crystal, symmetry, method, result
CaAu10Zn2, "Fmmm, no. 69", DFT-r2SCAN, n(Au 5d) per atom summed over filled states 9.8; occupied Au 5d band center relative to the Fermi level -4.46 eV; n(Zn 3d) per atom summed over filled states 10; occupied Zn 3d band center relative to the Fermi level -7.81 eV
C18H24K2O8S2, P-1, r²SCAN+rVV10, n(O 2p) per atom summed over filled states 4.9; band center ε_2p − E_VBM of occupied O states -2.73 eV; n(S 3p) per atom summed over filled states 1.5; band center ε_3p − E_VBM of occupied S states -6.16 eV
Cs2RbTl3Br6, "C2/m, no. 12", r²SCAN+rVV10, n(Cs 5p) per atom summed over filled states 6.0; band center ε_5p − E_VBM of occupied Cs states -7.03 eV; n(Rb 4p) per atom summed over filled states 6.0; band center ε_4p − E_VBM of occupied Rb states -9.58 eV; n(Tl 6s) per atom summed over filled states 2.0; band center ε_6s − E_VBM of occupied Tl states -3.29 eV
CrMnFeGe, "Imm2, no. 44", DFT-r2SCAN, n(Cr 3d) per atom summed over filled states 5.1; occupied Cr 3d band center relative to the Fermi level -2.27 eV; n(Mn 3d) per atom summed over filled states 5.7; occupied Mn 3d band center relative to the Fermi level -2.76 eV; n(Fe 3d) per atom summed over filled states 6.8; occupied Fe 3d band center relative to the Fermi level -2.72 eV
Ni4Rh2Cu3, C2/m, DFT-r2SCAN, n(Ni 3d) per atom summed over filled states 8.8; occupied Ni 3d band center relative to the Fermi level -2.14 eV; n(Rh 4d) per atom summed over filled states 8.4; occupied Rh 4d band center relative to the Fermi level -2.85 eV; n(Cu 3d) per atom summed over filled states 9.7; occupied Cu 3d band center relative to the Fermi level -3.01 eV
Pd4InSb, "Pnma, no. 62", DFT-r2SCAN, n(Pd 4d) per atom summed over filled states 9.4; occupied Pd 4d band center relative to the Fermi level -2.92 eV; n(In 5s) per atom summed over filled states 1.1; occupied In 5s band center relative to the Fermi level -6.08 eV; n(In 5p) per atom summed over filled states 2.0; occupied In 5p band center relative to the Fermi level -3.30 eV
SrMgAu2Si, "I-4m2, no. 119", DFT-r2SCAN, n(Au 5d) per atom summed over filled states 9.7; occupied Au 5d band center relative to the Fermi level -5.17 eV; n(Si 3p) per atom summed over filled states 3.6; occupied Si 3p band center relative to the Fermi level -3.05 eV
BaAg2SeS, "I4cm, no. 108", r²SCAN+rVV10, n(Ag 4d) per atom summed over filled states 9.9; band center ε_4d − E_VBM of occupied Ag states -3.40 eV; n(Ba 5p) per atom summed over filled states 6.0; band center ε_5p − E_VBM of occupied Ba states -12.35 eV; n(Se 4p) per atom summed over filled states 5.3; band center ε_4p − E_VBM of occupied Se states -1.65 eV